- cubic Ni2CuAl in Fm-3m: r2SCAN magnetic moment 0.31 μB per formula unit
- tetragonal CsScCrF6 in I-4m2: r²SCAN+U (remark: the magnetic order is undecided) total spin moment 0.00 μB per formula unit
- Na2O2 in I41/a: r²SCAN+rVV10 total magnetic moment 0.00 μB/formula unit
- GdMg3N3 in P63/mmc: r2SCAN magnetic moment 7.0 μB/formula unit
- rhombohedral MgNb2H6 in R-3m: r2SCAN total magnetic moment 0.00 μB per formula unit
- Tl2MnAs2S5 in Cmce: r2SCAN total magnetic moment per formula unit 0.00 μB
- hexagonal DyMn2Co3 in P6_3mc: r2SCAN (remark: 4f moments left out; the magnetic order is undecided) magnetic moment per formula unit 4.10 μB
- tetragonal ThMnAsN in P4/nmm: r2SCAN total magnetic moment 0.00 μB per formula unit
- willemite (Zn2SiO4): r2SCAN magnetic moment 0.00 μB/formula unit
- orthorhombic Ca7Ag4Si4 in Imm2: r2SCAN magnetic moment 0.00 μB/formula unit
- tetragonal Ti5Ga3 in I4/mcm: r2SCAN total magnetic moment 0.00 μB per formula unit
- monoclinic Nd3As4Se3 in Pm: r²SCAN+rVV10 (remark: 4f moments left out) net magnetic moment 0.00 μB/formula unit